## CsYLuBr7 [Amm2]
r2SCAN results
mean distance from Lu to its 7 nearest neighbours: 2.837 Å

## SrZn2P2 [I4/mmm]
r2SCAN results
energy above hull: 87 meV/atom
cohesive energy: 3.05 eV/atom
density: 4.65 g/cm³

## intermetallic SrCa₃Pd [Pm-3m]
r2SCAN results
reflectance (450 nm): 59 %
reflectance (550 nm): 67 %
reflectance (633 nm): 65 %
reflectance (650 nm): 66 %

## Sr2SiF8 [C2/m], +2% uniaxial strain along [001]
HSE06 results
lowest optical phonon at the zone centre (negative if imaginary): 80.21 cm⁻¹

## intermetallic V₂Co₉Ga [P4/mmm]
r2SCAN results
absorption of a small sphere in water (400 to 700 nm): 9.0 μm²/μm³
absorption of a small sphere in water (700 to 1350 nm): 2.6 μm²/μm³

## Cd₂PdBr₈ (cadmium palladium bromide) [C2/m]
r2SCAN+rVV10 results
hole mass (at 25° from [101]): 1.3 m_e
hole mass (along b): 1.6 m_e
hole mass (at 13° from [10−1]): 6.4 m_e

## Ba2SrBi2 [Cmc21], holes
r2SCAN + SOC results
remark: The undoped crystal's own electrons and holes change the coefficient by 10 μV/K or more up to 10¹⁹ per cm³ at 900 K, and the second set's often at heavier doping and lower temperature too. Those values hang on the gap, and on giving electrons and holes the same relaxation time. r2SCAN usually makes a gap too narrow. HSE06 gives these bands a gap of 0.88 eV
Seebeck coefficient at 600 K (doping 1e+18 per cm³): 560 μV/K
Seebeck coefficient at 600 K (doping 1e+19 per cm³): 366 μV/K
Seebeck coefficient at 600 K (doping 1e+20 per cm³): 178 μV/K
Seebeck coefficient at 600 K (doping 1e+21 per cm³): 60 μV/K

## SrCa₈As₆ (strontium calcium arsenide) [R-3]
r2SCAN+rVV10 results
mean electron effective mass: 1.00 electron masses